crystal & space group & functional & magnetization M [μB per atom] \\
\hline
RbCuSe & P63/mmc & HSE & 0.0 \\
ScGa & I41/amd & GGA-PBE & 0.0 \\
tetragonal BiThTe & I4/mmm & GGA-PBE & 0.0 \\
hexagonal ScTaAl₃C₄ & P6̄m2 & GGA-PBE & 0.0 \\
hexagonal Li₆Cu₃Ga & P6̄m2 & GGA-PBE & 0.0 \\
rhombohedral Ga(NH₃)H₃ & R3m & r²SCAN+rVV10 & 0.0 \\
orthorhombic Ba₃TaCuAs₄ & P2₁2₁2₁ & HSE & 0.0 \\
TiNiGe half-Heusler & - & r²SCAN & 0.0 \\